Calculated properties

## Y2Rh3Si5 in No. 15
r²SCAN results
elastic constant (C46): -8.5 GPa

## AlB2-type NbB2 in No. 191
PBEsol+DMFT results
largest lasting moment of a d shell in the paramagnet: 0.000 μB
largest instantaneous moment of a d shell: 1.678 μB
mass enhancement of the quasiparticles: 1.062

## Fe0.71Ni0.16B0.13 metallic glass
r²SCAN results
remark: a learned potential made the glass
harmonic heat capacity (100 K): 0.236 J/(g K)
harmonic heat capacity (150 K): 0.330 J/(g K)
harmonic heat capacity (200 K): 0.384 J/(g K)
harmonic heat capacity (250 K): 0.416 J/(g K)
harmonic heat capacity (300 K): 0.436 J/(g K)
harmonic heat capacity (400 K): 0.458 J/(g K)

## Hf2FeB2 in No. 65
r²SCAN results
states at the Fermi level: 0.42 per eV per atom

## SrLaAg2Ge2 in P-3m1
r²SCAN results
electrons per atom (filled shells, La 5d): 2.0
band centre from the Fermi level (filled shells, La 5d): -2.12 eV
electrons per atom (filled shells, La 4f): 0.2
band centre from the Fermi level (filled shells, La 4f): -1.14 eV
electrons per atom (filled shells, Ag 4d): 9.8
band centre from the Fermi level (filled shells, Ag 4d): -4.91 eV

## amorphous Al3O3N, P on Al's site, mean over sites
HSE results
remark: this method missed its lab check in oxides; a learned potential made the glass
vertical level above valence band (charge -1 to 0): 2.18 eV
vertical level below conduction band (charge -1 to 0): 2.39 eV

## Li4NiPd3O8 in No. 12
r²SCAN+U results
hole mass (at 20° from [101]): 1.0 m_e
hole mass (along b): 4.2 m_e
hole mass (at 17° from [10−1]): 11 m_e

## Sr2Si3O8 in No. 14
r²SCAN results
hole self-trapping energy: 1.29 eV
depth of the self-trapped hole's level: 2.87 eV
depth of the level of a hole self-trapped on O: 2.87 eV

## Y6AuSe3S2 in No. 12
r²SCAN results
elastic constant (C11): 136 GPa
elastic constant (C12): 41.7 GPa
elastic constant (C13): 54.4 GPa
elastic constant (C22): 137 GPa
elastic constant (C23): 55.1 GPa
elastic constant (C33): 118 GPa

## Na2Tc3O7 in No. 2
r²SCAN results
nearest neighbours (Tc–O): 1.95 Å
nearest neighbours (Na–O): 2.20 Å

## YCu3V4O12 in No. 12
r²SCAN+U results
electrons per atom (filled shells, Y 4d): 1.1
band centre from the Fermi level (filled shells, Y 4d): -4.77 eV
electrons per atom (filled shells, Cu 3d): 9.3
band centre from the Fermi level (filled shells, Cu 3d): -2.51 eV
electrons per atom (filled shells, V 3d): 3.0
band centre from the Fermi level (filled shells, V 3d): -3.83 eV

## Cu3TaS2Te2 in Cmm2, -1.5% uniaxial strain along [010]
r²SCAN results
static dielectric constant: 7.6